DFT results

Calculations on VNiCl4I2 (space group C2/m, #12) with HSE06 hybrid DFT yield a maximum spin magnetic moment on a single atom of 1.780 μB.
With r²SCAN+SOC, we obtain for p-type transport in LaZnSn (space group P6_3/mmc, #194) (remark: The undoped crystal's own electrons and holes change the coefficient by 10 μV/K or more up to 10²⁰ per cm³ at 300 K, up to 10²¹ at 600 K and up to 10²¹ at 900 K, and the second set's often at heavier doping and lower temperature too. Those values, of which some even have their sign reversed, hang on the overlap, and on giving electrons and holes the same relaxation time. r2SCAN can close a real gap. HSE06 gives these bands no gap) a largest ratio of power factor to scattering time at 300 K of 0.48 ×10¹⁰ W/(m K² s) and a largest ratio of power factor to scattering time at 600 K of 0.75 ×10¹⁰ W/(m K² s).